DFT results

r2SCAN+D3(BJ) gives scandium oxyiodide (ScOI) (C2/m) (-3% (100) biaxial strain, out-of-plane dimension fixed) a hole mass (harmonic mean over directions) of 0.650 m_e and a mean in-plane stress, positive in tension of -5.703 GPa.
MS-PBEl gives rubidium uranate (Rb2UO4) (Cmmm) a hole mass (harmonic mean over directions) of 3.687 m_e.